{"formula": "Fm-3m Co2FeAl(110) on Pnma P2O5(100)", "xc": "r²SCAN+rVV10", "shortest distance across [Å]": 2.24, "interface dipole [eV]": 0.63}
{"formula": "Ta₂Nb₂VN₅", "sg": "No. 156", "xc": "HSE06", "computed band gap [eV]": 0.00}
{"formula": "LiBiO₂", "sg": "No. 72", "xc": "r²SCAN+rVV10", "energy above hull [meV/atom]": 0.0, "cohesive energy [eV/atom]": 4.10, "density [g/cm³]": 7.35, "formation energy with spin-orbit coupling [eV/atom]": -1.544}
{"formula": "Y₂RhIrAl", "sg": "No. 44", "xc": "PBEsol+SOC", "resistivity at 300 K [μΩ cm]": 48.0}
{"formula": "Ga3AlBAs5", "sg": "Imm2", "xc": "r²SCAN", "lowest optical phonon at the zone centre (negative if imaginary) [cm⁻¹]": 64.47, "mean lattice thermal conductivity at 300 K [W/(m K)]": 22.97, "mean lattice thermal conductivity at 300 K with a single isotope of each element [W/(m K)]": 23.34}
{"formula": "Mn2Al3Ga3", "sg": "P2/m", "xc": "PBEsol+DMFT", "largest lasting moment of a d shell in the paramagnet [μB]": 1.800, "largest instantaneous moment of a d shell [μB]": 2.475}
{"formula": "C₇H₄FO₅PZn₂", "sg": "No. 14", "xc": "r²SCAN+rVV10", "hole mass (along a) [m_e]": 2.5, "hole mass (normal to the ab plane) [m_e]": 6.3}
{"formula": "Zr₄CN", "sg": "No. 109", "xc": "r²SCAN", "mean Bader charge (Zr) [e]": 1.11, "mean Bader charge (C) [e]": -2.41, "mean Bader charge (N) [e]": -2.01}
{"formula": "La3CuO6", "sg": "Cmc21", "xc": "r²SCAN and HSE06", "largest longitudinal e [C/m²]": 0.17, "largest longitudinal d [pC/N]": 0.7, "largest shear d [pC/N]": 2.2, "size of hydrostatic d [pC/N]": 2.5, "largest longitudinal g [mV m/N]": 4.4, "largest thickness coupling k2 [%]": 0.1}
{"formula": "CeNi₄Si", "sg": "No. 65", "xc": "r²SCAN", "mean Bader charge (Ce) [e]": 1.45, "mean Bader charge (Ni) [e]": -0.37, "mean Bader charge (Si) [e]": 0.02}
{"formula": "CrThS3", "sg": "Pnma", "xc": "r²SCAN", "mean phonon frequency (Cr) [cm-1]": 175, "mean phonon frequency (Th) [cm-1]": 90, "mean phonon frequency (S) [cm-1]": 238}
{"formula": "Al8SbAs7", "sg": "F-43m", "xc": "HSE06+SOC", "undoped Seebeck coefficient with scattering by density of states (900 K) [μV/K]": -735}
{"formula": "BePd2S3", "sg": "I-4m2", "case": "temperature: 300", "xc": "Boltzmann equation in PET-MAD, on a structure that the potential relaxed and DFT didn't", "mean lattice thermal conductivity at 300 K by the Boltzmann equation in a learned potential [W/(m K)]": 37.14, "lattice thermal conductivity in its best direction at 300 K by the Boltzmann equation in a learned potential [W/(m K)]": 46.08, "lattice thermal conductivity in its worst direction at 300 K by the Boltzmann equation in a learned potential [W/(m K)]": 19.27, "ratio of the best direction's lattice thermal conductivity to the worst's at 300 K by the Boltzmann equation in a learned potential": 2.39, "mean lattice thermal conductivity with one isotope of each element at 300 K by the Boltzmann equation in a learned potential [W/(m K)]": 40.39, "mean width of the phonons, as a share of their frequency, at 300 K by the Boltzmann equation in a learned potential [%]": 0.37}
{"formula": "VOCl", "sg": "Pmmn", "xc": "r²SCAN+U+rVV10", "highest phonon frequency [cm-1]": 722, "highest longitudinal phonon frequency at gamma [cm-1]": 720, "mean phonon frequency [cm-1]": 310, "Debye temperature of the mean phonon frequency [K]": 596, "widest phonon gap [cm-1]": 0, "zero point energy [meV/atom]": 57.7}
{"formula": "Sc₂ZrRu₂", "sg": "No. 65", "xc": "r²SCAN", "nearest neighbours (Sc–Ru) [Å]": 2.74, "nearest neighbours (Zr–Ru) [Å]": 2.81}
{"formula": "double perovskite Sr₂CoNbO₆", "sg": "No. 225", "xc": "r²SCAN+U", "energy above hull [meV/atom]": 0.0, "density [g/cm³]": 5.99}
{"formula": "m-zirconia", "case": "Ga substituting for Zr paired with Sc substituting for Zr (Ga_Zr–Sc_Zr)", "xc": "r²SCAN", "metastable transition level above valence band (-1/-2) [eV]": 0.43}
{"formula": "U₂Fe₃Si", "sg": "No. 194", "xc": "GGA-PBEsol", "density of states within about 0.4 eV of the Fermi level [states/eV per atom]": 1.548}
{"formula": "CaAg₈Te₆", "sg": "No. 148", "xc": "r²SCAN+rVV10", "shear modulus [GPa]": 10.3, "Young's modulus [GPa]": 27.7, "Poisson ratio": 0.35, "density [g/cm³]": 7.30, "hydrostatic bulk modulus [GPa]": 30.2, "universal anisotropy index": 0.59}
{"formula": "YTaIr₂Sb₂", "sg": "No. 31", "xc": "r²SCAN", "distance to the next valence band [eV]": 0.16}
{"formula": "1T-tantalum carbosulfide", "xc": "r²SCAN+rVV10", "rms displacement along one axis at 0 K (Ta) [Å]": 0.028, "rms displacement along one axis at 0 K (C) [Å]": 0.050, "rms displacement along one axis at 0 K (S) [Å]": 0.044}
{"formula": "CaTiIrAl", "sg": "No. 129", "xc": "SCAN+rVV10", "volume [Å³ per atom]": 16.9}
{"formula": "tin-oxygen glass (33.3 at.% Sn and 66.7 at.% O)", "case": "As substituting for Sn (As_Sn), site-averaged", "xc": "r²SCAN", "remark": "the same calculation in HSE06 failed its lab check; a learned potential made the glass", "transition level above valence band (+1/0) [eV]": 2.23, "transition level above valence band (0/-1) [eV]": 1.29, "transition level above valence band (+1/-1) [eV]": 1.78}
{"formula": "CaCF", "sg": "No. 12", "xc": "r²SCAN", "mean electron effective mass [electron masses]": 0.69}
{"formula": "RbNH₂SO₃", "sg": "No. 61", "xc": "r²SCAN", "electrons per atom (filled shells, S 3p)": 1.3, "band centre from the valence band top (filled shells, S 3p) [eV]": -6.01, "electrons per atom (filled shells, O 2p)": 4.9, "band centre from the valence band top (filled shells, O 2p) [eV]": -2.49}
{"formula": "WSeS/PtS₂ heterobilayer", "xc": "HSE06 with r²SCAN's spin-orbit shift", "computed lower sheet's gap [eV]": 2.621, "computed upper sheet's gap [eV]": 1.904}
{"formula": "Ti₄PS₅", "sg": "No. 12", "xc": "r²SCAN", "formation energy [eV per atom]": -1.47}
{"formula": "MgZn₂O₃", "sg": "No. 71", "xc": "r²SCAN", "electrons per atom (filled shells, Zn 3d)": 9.9, "band centre from the valence band top (filled shells, Zn 3d) [eV]": -4.77, "electrons per atom (filled shells, O 2p)": 5.4, "band centre from the valence band top (filled shells, O 2p) [eV]": -2.92}
{"formula": "Sr₂Ni₄SbAs₃", "sg": "No. 115", "xc": "r²SCAN", "nearest neighbours (Ni–As) [Å]": 2.43, "nearest neighbours (Ni–Sb) [Å]": 2.50, "nearest neighbours (Sr–Ni) [Å]": 3.17}
{"formula": "Y₃Sc₂Al₃O₁₂ garnet", "case": "neutral Sc antisite on the Y site (Sc_Y), 80 atoms/cell", "experiment": "undoped Y3Sc2Al3O12 (garnet, Ia-3d): band gap 6.0 eV (298 K)", "xc": "DD-PBE0", "computed widest gap near the Fermi level [eV]": 6.956, "computed gap between filled and empty levels [eV]": 6.956}
{"formula": "rhombohedral Gd2Fe17", "sg": "R-3m", "xc": "r²SCAN", "permittivity at 633 nm (ε1)": -0.57, "permittivity at 633 nm (ε2)": 21}
{"formula": "P213 PtAl(100) on Cmce Ta3I7(001)", "xc": "r²SCAN+rVV10 with HSE06 band edges", "remark": "this method failed a lab check: a barrier's change between two metals on one substrate", "electron barrier [eV]": 0.40, "hole barrier [eV]": 0.84}